DFT results

Within r²SCAN, Ca₃LaS₄ (calcium lanthanum sulfide) (Cmmm, no. 65) is found to have a plasma frequency ω_p of 3.32 eV, an RMS Fermi velocity of 6.39 ×10⁵ m/s, a resistivity–mean free path product (ρλ) of 28.6 ×10⁻¹⁶ Ω m², a plasma frequency along the direction where it is lowest of 3.06 eV, a largest principal plasma frequency of 3.54 eV and a ρ × λ (best axis) of 25.9 ×10⁻¹⁶ Ω m². Rb₅V₃O₁₀ (rubidium vanadium oxide) (P4₁2₁2, no. 92) was studied in r²SCAN+U, where its magnetic moment equals 0.00 μB/atom. The (01-18) surface of GaAlAsP (R3m) was studied in r²SCAN, where its surface energy equals 0.87 J/m^2. Sc₃ZnN (scandium zinc nitride) (Pm3̄m, no. 221) was studied in r²SCAN, where its formation energy per atom equals -1.12 eV per atom. Within r²SCAN, Eu3Al2Ge4 (C2/m) is found to have a bulk modulus K of 56 GPa. ScMo₂Al intermetallic (P4mm, no. 99) was studied in r²SCAN, where its ⟨ε_2^inter⟩ (800–2500 nm) equals 31. C₁₆H₆O₈Zn₂ (C2/c, no. 15) was studied in r²SCAN+rVV10, where its NN H–C separation equals 1.08 Å, its NN C–O separation equals 1.26 Å, its nearest-neighbour C–C distance equals 1.38 Å and its NN Zn–O separation equals 1.90 Å. Within r²SCAN+U, Mg₄MnO₅ (magnesium manganese oxide) (C2/m, no. 12) is found to have a calculated E_gap of 3.30 eV. Within r²SCAN + SOC, valence-band holes in CaCu₂O₂ (calcium copper oxide) (I4₁/amd, no. 141) is found to have a maximum PF/τ at room temperature of 9.5 ×10¹⁰ W/(m K² s), a maximum PF/τ at 600 K of 15 ×10¹⁰ W/(m K² s) and a maximum PF/τ at 900 K of 15 ×10¹⁰ W/(m K² s). Ca₂MnIrO₆ (calcium manganese iridium oxide) (C2/m, no. 12) was studied in r²SCAN+U, where its calculated E_gap equals 0.00 eV. F8 H2 K1 Tc1 (P1̄, no. 2) was studied in r²SCAN+rVV10, where its monolayer electron affinity χ equals 6.88 eV, its net magnetic moment of the monolayer equals 2 μB per formula unit, its layer height h from lowest to highest nucleus equals 2.51 Å, its interlayer spacing in the crystal equals 4.52 Å and its shortest interatomic distance between layers equals 1.55 Å. Hf3Mn2In3 (P-62m) was studied in r²SCAN, where its interband contribution to ε_2 at 0.5 eV equals 51, its interband contribution to ε_2 at 0.75 eV equals 45, its interband contribution to ε_2 at 1 eV equals 39, its interband contribution to ε_2 at 1.25 eV equals 30, its interband contribution to ε_2 at 1.5 eV equals 31 and its interband contribution to ε_2 at 2 eV equals 18. Within r²SCAN+rVV10, CsRbHgBr4 (P21/m) is found to have a NN Hg–Br separation of 2.58 Å, a NN Rb–Br separation of 3.48 Å and a NN Cs–Br separation of 3.55 Å. Within r²SCAN, against HSE06's band edges, interstitial S in Y2MoO6 (C2/c) is found to have a donor transition level below the conduction band minimum of 1.38 eV, an acceptor energy level E_A measured from the top of the valence band of 2.42 eV and an ionization energy of the deepest defect level, measured from the nearer band edge of 1.39 eV. Within r²SCAN+rVV10, I4/mmm MoSi2(110) on Fm-3m Co2FeSi(111) is found to have a work of separation of 4.62 J/m^2, a shortest interatomic distance across the interface of 2.23 Å and a contact potential difference of -0.476 eV. Within r²SCAN+rVV10, F1 P1 S2 (Pnna, no. 52) is found to have a vibrational Helmholtz free energy at 50 K of 59 meV/atom, a vibrational Helmholtz free energy at 100 K of 56 meV/atom, a vibrational Helmholtz free energy at 200 K of 43 meV/atom, a vibrational Helmholtz free energy at 298 K of 22 meV/atom, a vibrational Helmholtz free energy at 600 K of -79 meV/atom and a vibrational Helmholtz free energy at 1000 K of -270 meV/atom. WPtNi2 (I-4m2) was studied in GGA-PBEsol, where its stiffness matrix element C13 equals 229.9 GPa, its stiffness matrix element C33 equals 439.3 GPa, its stiffness matrix element C44 equals 150.5 GPa, its free-carrier plasma energy averaged over all directions equals 3.937 eV, its bare in-plane plasma frequency ω_p,ab equals 4.519 eV and its c-axis Drude plasma frequency equals 2.378 eV. O6 Se2 V1 (P2₁/c, no. 14) (at 300 K) was studied in r²SCAN+U, where its upper cut-off frequency enclosing 50% of the integrated spectral thermal conductivity κ(ω) for 100 nm grains equals 61 1/cm and its upper cut-off frequency enclosing 90% of the integrated spectral thermal conductivity κ(ω) for 100 nm grains equals 239 1/cm. Ba₂PtBi₆ intermetallic (P3̄m1, no. 164) was studied in r²SCAN+rVV10, where its interband contribution to ε_2 at 3 eV equals 11 and its interband contribution to ε_2 at 5 eV equals 6.7. Sc₂SnS₄ (scandium tin sulfide) (R3̄m, no. 166) (on the lattice of Sc2GeS4) was studied in r²SCAN+D3(BJ), where its average nearest-neighbour interatomic distance equals 2.468 Å and its mean distance between the tin site and the 6 closest atoms equals 2.539 Å. Within r²SCAN+rVV10 with HSE06 band edges, a HfSe₂ (0001)/PbSe (111) heterostructure is found to have a band offset VBM(HfSe₂) − VBM(PbSe) of -1.00 eV. Within r²SCAN, Ag₂Au₂Sb (silver gold antimonide) (P4/mbm, no. 127) is found to have a zz component of the Ag electric-field-gradient tensor in its principal axis system of -3.65 ×10²¹ V/m², an EFG asymmetry (Ag) of 0.97, a zz component of the Sb electric-field-gradient tensor in its principal axis system of -6.42 ×10²¹ V/m², an EFG asymmetry (Sb) of 0.00, a magnitude of the Sb quadrupole coupling constant of 84.3 MHz and a position of the highest-frequency peak in the antimony NQR spectrum of 25.3 MHz. C₁₆H₁₄ (C2/c, no. 15) was studied in r²SCAN+rVV10, where its number of electrons in occupied 2p states per C atom equals 3.0, its centroid of the occupied C 2p PDOS (E_VBM = 0) equals -4.03 eV, its number of electrons in occupied 1s states per H atom equals 0.7 and its centroid of the occupied H 1s PDOS (E_VBM = 0) equals -5.81 eV. Within r²SCAN+rVV10, BaZnO₂ (011̄2) grown on BaMgF₄ (010) is found to have a work of separation of 0.88 J/m^2, a shortest interatomic distance across the interface of 2.44 Å and a dipole potential step across the interface of -0.35 eV. Tl₂CuO₄ (thallium copper oxide) (I4₁/a, no. 88) was studied in r²SCAN+U, where its cell volume per atom equals 14.5 Å^3/atom. Within r²SCAN, Mg3Rh4Si (I4/mmm) is found to have an unscreened Drude plasma energy of 5.86 eV, a minimum unscreened plasma energy over polarizations of 5.62 eV, a first (lowest) plasmon energy of 18.06 eV, a −ε_1/ε_2 at 633 nm of 0.17, a solar absorptance α_s (opaque) of 40 % and a T_vis of a 10 nm film of 27 %. Within HSE, Na2CaCl4 (C2/m) (remark: doubtful) is found to have a directional harmonic mean hole mass ⟨1/m_h*⟩⁻¹ of 3.952 m₀. ZnP2 (Pna21) was studied in r²SCAN + SOC, where its intrinsic carrier concentration at 900 K equals 8.2e+15 cm^-3. Within r²SCAN, ZrNi₅Si₂ (zirconium nickel silicide) (Immm, no. 71) (remark: metallic, and in good metals electrons carry most of the heat) is found to have a B/G of 2.50, a longitudinal sound velocity of 6.38 km s⁻¹, a transverse acoustic velocity of 3.26 km s⁻¹, an average acoustic velocity of 3.65 km s⁻¹, a Debye temp. of 469 K and a theoretical minimum κ_L of 1.3 W/mK. CaPdTe (calcium palladium telluride) (P6₃/mmc, no. 194) was studied in r²SCAN, where its mean Bader basin volume V_Bader of Ca equals 14.3 Å³, its mean Bader basin volume V_Bader of Pd equals 24.7 Å³ and its mean Bader basin volume V_Bader of Te equals 33.3 Å³. the BAs (001)–Cr₃Ga interface was studied in r²SCAN, where its interfacial energy σ equals 1.64 J/m^2. YCu2As2O4Se2 (C2/m) was studied in r²SCAN, where its reflectivity for light of wavelength 450 nm equals 28 %, its reflectivity for light of wavelength 550 nm equals 30 %, its reflectivity for light of wavelength 633 nm equals 28 % and its reflectivity for light of wavelength 650 nm equals 27 %.